r2SCAN with HSE06 band edges predicts that a Ti-for-Nb substitution in GaNbO4 [C2/m] has a zero-phonon line for electron capture in charge state 0 of 3.82 eV, a relaxation energy for electron capture in charge state 0 of 1.31 eV, a mean energy of the phonons coupled to electron capture by a center of charge 0 of 61 meV, a S (Huang–Rhys, lower bound) for e⁻ capture at q = 0 of 21.5, a classical electron capture barrier ΔEb (initial charge 0) of 1.21 eV and a peak emission energy Eem for electron capture at charge 0 (if radiative) of 2.51 eV.
r2SCAN+rVV10 gives Rb2NbI4Cl2 [C2/m] a chlorine 3p band centre (filled states only, valence band top at zero) of -3.81 eV.
PBEsol predicts that LiZnGe [F-43m] has a frequency of the lowest Γ-point optical mode (negative values denote imaginary frequencies) of 108.8 cm^-1.
r2SCAN+rVV10 with HSE06 band edges predicts that a N-for-Te substitution in Cd4TeSe3 [R3m] (growth conditions most conducive to defect formation) has a charge-state 0 formation energy (EF at the VB maximum) of 2.87 eV and a charge-state -1 formation energy (EF at the VB maximum) of 2.95 eV.
r2SCAN+rVV10 gives Bi2Te3(0001) (R-3m) covered by C(0001) (P6_3/mmc) a minimum distance across the interface d_min of 3.61 Å.
r2SCAN+rVV10 gives HgInSBr [P3m1] a nearest-neighbour In–S distance of 2.52 Å, a nearest-neighbour Hg–In distance of 2.65 Å and a nearest-neighbour Hg–Br distance of 2.83 Å.
r²SCAN gives Ca2Pd [P-62m] a nearest-neighbour Ca–Pd distance of 3.00 Å.
r²SCAN predicts that SrGa [Cmcm] has a volume-normalized absorption cross section of a small nanosphere in water (400–700 nm) of 24 μm²/μm³ and a volume-normalized absorption cross section of a small nanosphere in water (700–1350 nm) of 7.5 μm²/μm³.
r²SCAN gives Ti2Ru3Sn [P4/mmm] a mean Bader basin volume V_Bader of Ti of 9.1 Å^3, a mean Bader basin volume V_Bader of Ru of 18.9 Å^3 and a mean Bader basin volume V_Bader of Sn of 15.3 Å^3.
r2SCAN+rVV10 shifted to the HSE06 gap predicts that PrGdH2Br4 [P-6m2] (remark: 4f levels left out) has an optical absorption edge at 1 μm⁻¹ (direct transitions only) of 4.66 eV, a computed excess of the optical onset over the energy gap of 0.15 eV, an optical absorption edge at 10 μm⁻¹ (direct transitions only) of 5.29 eV, an α_direct at λ = 589 nm of 0.00 per μm and a theoretical maximum power conversion efficiency of a 0.5 μm thick solar cell from direct absorption of 0.0 %.
r²SCAN gives Rh4Sb [I4/m] a color coordinate L* of 87, an a* value of 2, a b* value of 6 and a C* value in CIELAB color space of 6.
r²SCAN gives ScHf2Pd4Ge4 [Immm] an electric field gradient Vzz at Sc of -1.73 ×10²¹ V/m², an electric field gradient asymmetry η at the scandium nucleus of 0.40, a magnitude of e²qQ/h at the Sc site of 9.20 MHz, a highest nuclear quadrupole resonance frequency of scandium of 1.94 MHz, an electric field gradient Vzz at Hf of -9.40 ×10²¹ V/m² and an electric field gradient asymmetry η at the hafnium nucleus of 0.85.